Simulation summary

Formula	Symmetry	Case	Method	Highest power factor over relaxation time (300 K) [×10¹⁰ W/(m K² s)]	Highest power factor over relaxation time (600 K) [×10¹⁰ W/(m K² s)]	Highest power factor over relaxation time (900 K) [×10¹⁰ W/(m K² s)]
BaCuScSe3	Cmcm	n-type carriers	HSE06 + SOC	3.8	10	19
K2MoO4	C2/m	holes	HSE06 + SOC	5.5	8.3	9.7